Computed values

CoFeRh2Ta2Zn2 (#115)
functional: DFT (r2SCAN)
mean Bader basin volume (Ta): 13.4 Å³
mean Bader basin volume (Fe): 12.7 Å³
mean Bader basin volume (Co): 12.9 Å³
mean Bader basin volume (Rh): 17.7 Å³
mean Bader basin volume (Zn): 11.5 Å³

MoSSe2TeW (#156)
functional: r2SCAN+rVV10
mean Bader basin volume (W): 15.1 Å³
mean Bader basin volume (Mo): 13.6 Å³
mean Bader basin volume (Te): 27.2 Å³
mean Bader basin volume (Se): 24.2 Å³
mean Bader basin volume (S): 22.5 Å³